DFT results

[LDA] In9Ir2Sr [P6/mmm], (11-20)-plane biaxial strain: +2.4%: N(E) within ~0.4 eV of EF = 0.343 states/eV per atom
[BEEF-vdW] Mg2SrY [P4/mmm], neutral antisite yttrium on the strontium sublattice, relative to the pure elements, supercell of 32 atoms (remark: doubtful: it includes the strain energy of another functional's geometry): E_form = 0.18 eV
[vdW-DF-cx] Au2AgSn [P4/mmm]: N(E) within ~0.2 eV of EF = 0.272 states/eV per atom, average vF = 10.25 10⁵ m/s
[r2SCAN] Au3Li [Pm-3m]: ωp = 6.65 eV, rms Fermi velocity ⟨v_F²⟩^(1/2) = 9.46 ×10⁵ m/s, ρ0 × λ = 12.0 ×10⁻¹⁶ Ω m²
[r2SCAN] Ba2FO3Rh [P4/nmm]: root-mean-square displacement of Ba along one axis at 0 K = 0.036 angstrom, root-mean-square displacement of Rh along one axis at 0 K = 0.032 angstrom, root-mean-square displacement of O along one axis at 0 K = 0.061 angstrom, root-mean-square displacement of F along one axis at 0 K = 0.075 angstrom
[r2SCAN+rVV10 with HSE06 band edges] MgTe3Zn2 [Cc], zinc-site aluminum, Wyck. 4a, frac. coords. 0.0 0.42 -0.0: (−/+) defect level above the top of the valence band = 2.27 eV, (−/+) defect level below the bottom of the conduction band = 0.32 eV
[G0W0+BSE] F5Na [I41/amd], under 10 GPa (remark: doubtful: the k-mesh, or the interpolation on it, may be too coarse): binding energy of the lowest Q = 0 exciton = 0.381 eV, energy of the lowest optically active exciton = 1.731 eV, threshold energy for strong absorption (10 per micrometer) = 1.557 eV
[r2SCAN] B2Ba2ClGdO6 [P21/m]: Cl a-axis RMS displacement at 298 K = 0.115 angstrom, rms displacement u_rms of Cl along [010] at T = 298 K = 0.150 angstrom, rms displacement of Cl along c at 298 K = 0.171 angstrom